DFT results

Crystal, Functional, Remark, Result
"film of hexagonal BN (0001) on AgAlS₂ (110), fit 2", r²SCAN+rVV10, -, work of separation per unit area 0.245 J/m2; shortest interfacial contact distance 3.15 Å; interface dipole -0.180 eV
film of TiH₂ (101) on Sn (100), r²SCAN+rVV10, -, work of separation per unit area 1.39 J/m2; shortest interfacial contact distance 2.51 Å; V_CPD -0.09 eV
Imma BaAg2(112) on Pnma LaYO3(001), r²SCAN+rVV10, this method failed a lab check: work of separation, work of separation per unit area 0.971 J/m2
Pnnm NiSb2(101) on P21/c As2Se3(010), r²SCAN+rVV10, this method failed a lab check: work of separation, work of separation per unit area 0.416 J/m2
Pd (111) coating on Mo₂N (001), r²SCAN+rVV10, this method failed its lab check, interface separation energy 3.64 J/m2; work of adhesion (capped at twice the metal surface energy) 3.64 J/m2
film of hexagonal MoS₂ (0001) on MoO₃ (100), r²SCAN+rVV10, -, work of separation per unit area 0.230 J/m2; shortest interfacial contact distance 3.13 Å; interface dipole -1.02 eV
film of TiS₃ (10-1) on CuRhO₂ (10-14), r²SCAN+rVV10, -, work of separation per unit area 0.74 J/m2; shortest interfacial contact distance 2.14 Å; interface dipole -0.51 eV
"film of ZrH₂ (101) on GaF₃ (10-11), fit 2", r²SCAN+rVV10, this method failed a lab check: work of separation, work of separation per unit area 1.42 J/m2
film of SrMg₂N₂ (10-11) on SrMg₂As₂ (10-11), r²SCAN+rVV10, -, work of separation per unit area 0.899 J/m2; shortest interfacial contact distance 2.15 Å; interface dipole -0.630 eV
R-3m PtCoO2(0001) on Pnma Sr3SiO(010), r²SCAN+rVV10, this method failed a lab check: work of separation, work of separation per unit area 2.72 J/m2
film of In₄Sn₃O₁₂ (01-1) on cubic ZrO₂ (111), r²SCAN+rVV10, -, work of separation per unit area 2.33 J/m2; shortest interfacial contact distance 2.05 Å; interface dipole -0.04 eV
"C2/m TaAs2(20-1) on P21/m Ta2Se3(10-1), fit 2", r²SCAN+rVV10, -, work of separation per unit area 0.607 J/m2; shortest interfacial contact distance 2.94 Å; V_CPD 0.655 eV
film of CuPN₂ (101) on ZnSe₂ (100), r²SCAN+rVV10, -, work of separation per unit area 1.33 J/m2; shortest interfacial contact distance 1.92 Å; interface dipole -0.05 eV
film of Y₂BiO₂ (103) on KYS₂ (10-14), r²SCAN+rVV10, this method failed a lab check: work of separation, work of separation per unit area 1.16 J/m2
Ag (111) coating on Ta-ended Ta₂N (10−11), r²SCAN+rVV10, -, interface separation energy 3.01 J/m2; work of adhesion (capped at twice the metal surface energy) 2.48 J/m2; wetting angle θ 0 deg; interfacial distance 1.84 Å
film of BaHBr (101) on WSe₂ (0001), r²SCAN+rVV10, -, work of separation per unit area 0.207 J/m2; shortest interfacial contact distance 3.33 Å; interface dipole 0.191 eV
film of Cs₂O (0001) on cubic ZrO₂ (111), r²SCAN+rVV10, -, work of separation per unit area 0.323 J/m2; shortest interfacial contact distance 3.23 Å; interface dipole -1.52 eV
F-43m CdSe(110) on P21/c As2Se3(010), r²SCAN+rVV10, -, work of separation per unit area 0.330 J/m2; shortest interfacial contact distance 3.16 Å; interface dipole 0.412 eV
Fm-3m K2O(111) on F-43m GaAs(110), r²SCAN+rVV10, -, work of separation per unit area 0.283 J/m2; shortest interfacial contact distance 3.31 Å; interface dipole -1.81 eV
film of Nb₂AlC (0001) on CaTa₄O₁₁ (10-12), r²SCAN+rVV10, this method failed a lab check: work of separation, work of separation per unit area 2.60 J/m2
film of Ba₂PdF₆ (111) on La₂Pd₂O₅ (100), r²SCAN+rVV10, -, work of separation per unit area 0.984 J/m2; shortest interfacial contact distance 2.45 Å; interface dipole -1.24 eV
R-3 ZnTiO3(10-14) on F-43m CdS(110), r²SCAN+rVV10, -, work of separation per unit area 0.65 J/m2; shortest interfacial contact distance 2.22 Å; interface dipole 0.25 eV
Cr(110) on ZrO2(−111) (baddeleyite structure), r²SCAN+rVV10, this method failed a lab check: a work of adhesion's change between two substrates, interface separation energy 2.08 J/m2; work of adhesion (capped at twice the metal surface energy) 2.08 J/m2; wetting angle θ 110 deg
film of Hf₂Ge (112) on TcP₃ (100), r²SCAN+rVV10, this method failed a lab check: work of separation, work of separation per unit area 3.41 J/m2
film of SrF₂ (110) on SiB₃ (110), r²SCAN+rVV10, -, work of separation per unit area 0.968 J/m2; shortest interfacial contact distance 1.43 Å; interface dipole -2.36 eV
film of Ti (10-10) on AgGaTe₂ (110), r²SCAN+rVV10, this method failed a lab check: work of separation, work of separation per unit area 2.49 J/m2
film of HfSi₂ (010) on Sb (0001), r²SCAN+rVV10, -, work of separation per unit area 1.29 J/m2; shortest interfacial contact distance 2.61 Å; V_CPD 0.14 eV
film of hexagonal Co (0001) on NiO (100), r²SCAN+rVV10, this method failed a lab check: work of separation, work of separation per unit area 1.93 J/m2
P42/mmc PtS(100) on R3m Sb2TeSe2(0001), r²SCAN+rVV10, -, work of separation per unit area 1.01 J/m2; shortest interfacial contact distance 2.66 Å
Ru (0001) coating on HfN (110), r²SCAN+rVV10, -, interface separation energy 4.17 J/m2; work of adhesion (capped at twice the metal surface energy) 4.17 J/m2; wetting angle θ 73 deg; interfacial distance 2.13 Å
film of CeO₂ (110) on InSb (110), r²SCAN+rVV10, -, work of separation per unit area 0.50 J/m2; shortest interfacial contact distance 2.15 Å; interface dipole -1.50 eV
film of AlSb (111)B on Li₂O (111), r²SCAN+rVV10, -, work of separation per unit area 1.03 J/m2; shortest interfacial contact distance 1.74 Å; interface dipole 1.86 eV